With r²SCAN+D4, we obtain for GaSe2S4Cl3 (P-1) a magnetic moment of 0.00 μB/formula unit.
With DFT (r2SCAN), we obtain for triclinic Ca4HfN4 (No. 2) a magnetic moment of 0.00 μB/formula unit.
With DFT (r2SCAN), we obtain for PtCrTe2 (C2/m) (remark: the magnetic order is undecided) a magnetic moment of 3.9 μB/formula unit.
With DFT (r2SCAN), we obtain for rhombohedral PtTe (No. 166) a magnetic moment of 0.00 μB/formula unit.
Calculations on orthorhombic NbRu2CoAl2 (No. 51) with hybrid DFT (HSE06) yield a magnetic moment of 0.41 μB/formula unit.
Calculations on hexagonal LiZr5Sb3 (No. 193) with DFT (r2SCAN) yield a magnetic moment of 0.00 μB/formula unit.
With r²SCAN+rVV10, we obtain for FeAl3O6 (P-6m2) a magnetic moment of 0.00 μB/formula unit.
Calculations on Ni2RhS4 (Imma) with DFT (r2SCAN) yield a magnetic moment of 0.27 μB/formula unit.
With hybrid DFT (HSE06), we obtain for orthorhombic Li2ZnGeS4 (No. 31) a magnetic moment of 0.00 μB/formula unit.
Calculations on cubic RuCo8Zn7Sb8 (No. 225) with DFT (PBE) yield a magnetic moment of 0.00 μB/formula unit.
Calculations on cubic Sc3AlN (No. 221) with DFT (r2SCAN) yield a magnetic moment of 0.00 μB/formula unit.
With r²SCAN+rVV10, we obtain for cubic Cs2LiYbI6 (No. 225) a magnetic moment of 0.93 μB/formula unit.
Calculations on cubic Sr4Ta3VO12 (No. 229) with DFT (r2SCAN) (remark: the magnetic order is undecided) yield a magnetic moment of 2.0 μB/formula unit.
Calculations on Cr7Ge (R-3m) with DFT (r2SCAN) yield a magnetic moment of 2.01 μB/formula unit.
With r²SCAN+U, we obtain for monoclinic SrMn3O4 (No. 15) a magnetic moment of 0.00 μB/formula unit.
With r²SCAN+rVV10, we obtain for hexagonal Hf5Si3N (No. 193) a magnetic moment of 0.00 μB/formula unit.
With r²SCAN+U, we obtain for monoclinic CuTiCl6 (No. 4) a magnetic moment of 0.00 μB/formula unit.
With DFT (r2SCAN), we obtain for orthorhombic Mn2Rh3Zn (No. 65) a magnetic moment of 0.00 μB/formula unit.
Calculations on cubic Cs2S (caesium sulfide) (No. 225) with r²SCAN+rVV10 yield a magnetic moment of 0.00 μB/formula unit.
With rev-vdW-DF2, we obtain for orthorhombic Na2AuAs (No. 63) a magnetic moment of 0.00 μB/formula unit.
With rev-vdW-DF2, we obtain for Zr2CBr2 MXene a magnetic moment of 0.00 μB/formula unit.
With r²SCAN+rVV10, we obtain for orthorhombic KNaSiF6 (potassium sodium hexafluorosilicate) (No. 62) a magnetic moment of 0.00 μB/formula unit.
With DFT (r2SCAN), we obtain for monoclinic CoRuS4 (No. 14) a magnetic moment of 1.00 μB/formula unit.
Calculations on Tl2CuPa2S6 (C2/m) with r²SCAN+rVV10 yield a magnetic moment of 1.00 μB/formula unit.